DFT results

Calculations on AgPd2Se4 (Fd-3m) with r²SCAN yield a σ_abs/V for a small spherical nanoparticle in water at λ = 400–700 nm of 18 μm²/μm³ and a σ_abs/V for a small spherical nanoparticle in water at λ = 700–1350 nm of 5.8 μm²/μm³.
With r²SCAN, we obtain for 9R Li (R-3m) a σ_abs/V for a small spherical nanoparticle in water at λ = 400–700 nm of 90 μm²/μm³ and a σ_abs/V for a small spherical nanoparticle in water at λ = 700–1350 nm of 1.5 μm²/μm³.
Calculations on Ti3Ni2Ga3 (P-62m) with r²SCAN yield a σ_abs/V for a small spherical nanoparticle in water at λ = 400–700 nm of 13 μm²/μm³ and a σ_abs/V for a small spherical nanoparticle in water at λ = 700–1350 nm of 3.8 μm²/μm³.
Calculations on orthorhombic TiEuN₂ (Pmmn) with r²SCAN yield a σ_abs/V for a small spherical nanoparticle in water at λ = 400–700 nm of 8.3 μm²/μm³ and a σ_abs/V for a small spherical nanoparticle in water at λ = 700–1350 nm of 8.0 μm²/μm³.
With r²SCAN, we obtain for orthorhombic Bi₂YF₁₁ (Ibam) a σ_abs/V for a small spherical nanoparticle in water at λ = 400–700 nm of 3.6 μm²/μm³ and a σ_abs/V for a small spherical nanoparticle in water at λ = 700–1350 nm of 23 μm²/μm³.
Calculations on tetragonal GaRu₂As (P4/mmm) with r²SCAN yield a σ_abs/V for a small spherical nanoparticle in water at λ = 400–700 nm of 9.5 μm²/μm³ and a σ_abs/V for a small spherical nanoparticle in water at λ = 700–1350 nm of 7.6 μm²/μm³.
Calculations on monoclinic Ni₂Ti₃Si₄ (C2/m) with r²SCAN yield a σ_abs/V for a small spherical nanoparticle in water at λ = 400–700 nm of 14 μm²/μm³ and a σ_abs/V for a small spherical nanoparticle in water at λ = 700–1350 nm of 5.3 μm²/μm³.
Calculations on orthorhombic PtPd₂Fe₂ (Immm) with r²SCAN yield a σ_abs/V for a small spherical nanoparticle in water at λ = 400–700 nm of 12 μm²/μm³ and a σ_abs/V for a small spherical nanoparticle in water at λ = 700–1350 nm of 5.4 μm²/μm³.
With r²SCAN, we obtain for tetragonal Ir₃NiCa₂As₄ (P4̄m2) a σ_abs/V for a small spherical nanoparticle in water at λ = 400–700 nm of 24 μm²/μm³ and a σ_abs/V for a small spherical nanoparticle in water at λ = 700–1350 nm of 6.6 μm²/μm³.
Calculations on tetragonal Al₂NiV (P4/mmm) with r²SCAN yield a σ_abs/V for a small spherical nanoparticle in water at λ = 400–700 nm of 13 μm²/μm³ and a σ_abs/V for a small spherical nanoparticle in water at λ = 700–1350 nm of 3.3 μm²/μm³.
Calculations on orthorhombic CuPd₅Y₂ (Pbam) with r²SCAN yield a σ_abs/V for a small spherical nanoparticle in water at λ = 400–700 nm of 9.7 μm²/μm³ and a σ_abs/V for a small spherical nanoparticle in water at λ = 700–1350 nm of 2.6 μm²/μm³.
Calculations on cubic ZnRh₂Si (Fm3̄m) with r²SCAN yield a σ_abs/V for a small spherical nanoparticle in water at λ = 400–700 nm of 16 μm²/μm³ and a σ_abs/V for a small spherical nanoparticle in water at λ = 700–1350 nm of 7.6 μm²/μm³.
With r²SCAN, we obtain for tetragonal Pd₃ScSr₂Sb₄ (P4̄m2) a σ_abs/V for a small spherical nanoparticle in water at λ = 400–700 nm of 15 μm²/μm³ and a σ_abs/V for a small spherical nanoparticle in water at λ = 700–1350 nm of 10 μm²/μm³.
With r²SCAN, we obtain for tetragonal TiMgSc₂O (P4/mmm) a σ_abs/V for a small spherical nanoparticle in water at λ = 400–700 nm of 18 μm²/μm³ and a σ_abs/V for a small spherical nanoparticle in water at λ = 700–1350 nm of 6.0 μm²/μm³.
With r²SCAN, we obtain for W4Mo5Cr (P4/mmm) a σ_abs/V for a small spherical nanoparticle in water at λ = 400–700 nm of 9.6 μm²/μm³ and a σ_abs/V for a small spherical nanoparticle in water at λ = 700–1350 nm of 4.6 μm²/μm³.
Calculations on hexagonal Pd₆SiSb₂ (P6̄2m) with r²SCAN yield a σ_abs/V for a small spherical nanoparticle in water at λ = 400–700 nm of 16 μm²/μm³ and a σ_abs/V for a small spherical nanoparticle in water at λ = 700–1350 nm of 5.3 μm²/μm³.
With r²SCAN, we obtain for Pt4AgBi (F-43m) a σ_abs/V for a small spherical nanoparticle in water at λ = 400–700 nm of 13 μm²/μm³ and a σ_abs/V for a small spherical nanoparticle in water at λ = 700–1350 nm of 3.8 μm²/μm³.
With r²SCAN, we obtain for tetragonal Ga₅Ni₂Ti (I4/mmm) a σ_abs/V for a small spherical nanoparticle in water at λ = 400–700 nm of 11 μm²/μm³ and a σ_abs/V for a small spherical nanoparticle in water at λ = 700–1350 nm of 3.7 μm²/μm³.
With r²SCAN, we obtain for hexagonal Cu₃Ni₂Sc (P6/mmm) a σ_abs/V for a small spherical nanoparticle in water at λ = 400–700 nm of 16 μm²/μm³ and a σ_abs/V for a small spherical nanoparticle in water at λ = 700–1350 nm of 5.1 μm²/μm³.
Calculations on NiPdZn2 (P4/mmm) with r²SCAN yield a σ_abs/V for a small spherical nanoparticle in water at λ = 400–700 nm of 21 μm²/μm³ and a σ_abs/V for a small spherical nanoparticle in water at λ = 700–1350 nm of 5.3 μm²/μm³.
Calculations on Y6GaS5 (C2/m) with r²SCAN yield a σ_abs/V for a small spherical nanoparticle in water at λ = 400–700 nm of 28 μm²/μm³ and a σ_abs/V for a small spherical nanoparticle in water at λ = 700–1350 nm of 14 μm²/μm³.
Calculations on monoclinic Ni₇Si₃ (C2/m) with r²SCAN yield a σ_abs/V for a small spherical nanoparticle in water at λ = 400–700 nm of 19 μm²/μm³ and a σ_abs/V for a small spherical nanoparticle in water at λ = 700–1350 nm of 4.8 μm²/μm³.
Calculations on tetragonal CmSi₂ (I4₁/amd) with r²SCAN yield a σ_abs/V for a small spherical nanoparticle in water at λ = 400–700 nm of 15 μm²/μm³ and a σ_abs/V for a small spherical nanoparticle in water at λ = 700–1350 nm of 4.3 μm²/μm³.
With r²SCAN, we obtain for hexagonal Zn₃Pt₂RhZr₃ (P6̄2m) a σ_abs/V for a small spherical nanoparticle in water at λ = 400–700 nm of 13 μm²/μm³ and a σ_abs/V for a small spherical nanoparticle in water at λ = 700–1350 nm of 6.8 μm²/μm³.